## weberite-type AlZnNa2F7
r²SCAN results
n-type DOS effective mass: 0.56 mₑ
conduction band effective density of states Nc at 300 K: 1e+19 cm⁻³
splitting between the lowest and second-lowest conduction bands: 3.40 eV
effective mass (holes): 3.2 mₑ
valence-band density-of-states effective mass: 3.6 mₑ
effective density of states at the valence band edge at 300 K: 1.7e+20 cm⁻³

## Tl2MnSiPo4 [No. 121]
r2SCAN+rVV10 results
n-type DOS effective mass: 0.44 mₑ
conduction band effective density of states Nc at 300 K: 7.3e+18 cm⁻³
gap to the next-higher conduction band in the same spin channel: 0.71 eV
effective mass (holes): 0.80 mₑ
valence-band density-of-states effective mass: 1.1 mₑ
effective density of states at the valence band edge at 300 K: 2.8e+19 cm⁻³

## KTl3Be2F8 [P-3m1]
r²SCAN results
n-type DOS effective mass: 1.2 mₑ
conduction band effective density of states Nc at 300 K: 3.4e+19 cm⁻³
splitting between the lowest and second-lowest conduction bands: 0.88 eV
effective mass (holes): 3.1 mₑ
valence-band density-of-states effective mass: 11 mₑ
effective density of states at the valence band edge at 300 K: 9.6e+20 cm⁻³

## K2CaCeO4 [P2/m]
r²SCAN results
n-type DOS effective mass: 21 mₑ
conduction band effective density of states Nc at 300 K: 2.4e+21 cm⁻³
splitting between the lowest and second-lowest conduction bands: 0.14 eV
effective mass (holes): 2.8 mₑ
valence-band density-of-states effective mass: 3.3 mₑ
effective density of states at the valence band edge at 300 K: 1.5e+20 cm⁻³

## TiPaTlO5 [No. 15]
r²SCAN results
n-type DOS effective mass: 15 mₑ
conduction band effective density of states Nc at 300 K: 1.5e+21 cm⁻³
splitting between the lowest and second-lowest conduction bands: 0.00 eV
effective mass (holes): 2.3 mₑ
valence-band density-of-states effective mass: 4.3 mₑ
effective density of states at the valence band edge at 300 K: 2.2e+20 cm⁻³

## Cs2KCmF6 [No. 2]
r²SCAN results
n-type DOS effective mass: 4.4 mₑ
conduction band effective density of states Nc at 300 K: 2.3e+20 cm⁻³
gap to the next-higher conduction band in the same spin channel: 0.05 eV
ΔE from CBM to opposite-spin CBM: 0.07 eV
valence-band density-of-states effective mass: 35 mₑ
effective density of states at the valence band edge at 300 K: 5.1e+21 cm⁻³

## UScCa2O6 [No. 14]
r2SCAN+U results
n-type DOS effective mass: 2.0 mₑ
conduction band effective density of states Nc at 300 K: 6.9e+19 cm⁻³
gap to the next-higher conduction band in the same spin channel: 0.00 eV
ΔE from CBM to opposite-spin CBM: 0.18 eV
valence-band density-of-states effective mass: 30 mₑ
effective density of states at the valence band edge at 300 K: 4.1e+21 cm⁻³

## Cd5TeS4 [No. 119]
r2SCAN+rVV10 results
n-type DOS effective mass: 0.13 mₑ
conduction band effective density of states Nc at 300 K: 1.2e+18 cm⁻³
splitting between the lowest and second-lowest conduction bands: 1.68 eV
effective mass (holes): 0.62 mₑ
valence-band density-of-states effective mass: 5.2 mₑ
effective density of states at the valence band edge at 300 K: 3e+20 cm⁻³

## Sc2C3N6 [No. 12]
r²SCAN results
n-type DOS effective mass: 3.2 mₑ
conduction band effective density of states Nc at 300 K: 1.4e+20 cm⁻³
splitting between the lowest and second-lowest conduction bands: 0.80 eV
effective mass (holes): 1.4 mₑ
valence-band density-of-states effective mass: 2.4 mₑ
effective density of states at the valence band edge at 300 K: 9.1e+19 cm⁻³

## Ba3Sr3PuO8 [R-3m]
r²SCAN results
n-type DOS effective mass: 1.6 mₑ
conduction band effective density of states Nc at 300 K: 5.2e+19 cm⁻³
gap to the next-higher conduction band in the same spin channel: 0.47 eV
ΔE from CBM to opposite-spin CBM: 0.69 eV
effective mass (holes): 13 mₑ
valence-band density-of-states effective mass: 8.4 mₑ

## AlBiBa2O6 [No. 225]
r²SCAN results
n-type DOS effective mass: 0.14 mₑ
conduction band effective density of states Nc at 300 K: 1.3e+18 cm⁻³
effective mass (holes): 1.9 mₑ
valence-band density-of-states effective mass: 6.3 mₑ
effective density of states at the valence band edge at 300 K: 4e+20 cm⁻³
E(VB) − E(VB−1): 0.00 eV

## Gd(OH)2Br [P21/m]
r2SCAN+rVV10 results
n-type DOS effective mass: 48 mₑ
conduction band effective density of states Nc at 300 K: 8.4e+21 cm⁻³
gap to the next-higher conduction band in the same spin channel: 0.00 eV
effective mass (holes): 1.4 mₑ
valence-band density-of-states effective mass: 2.3 mₑ
effective density of states at the valence band edge at 300 K: 8.7e+19 cm⁻³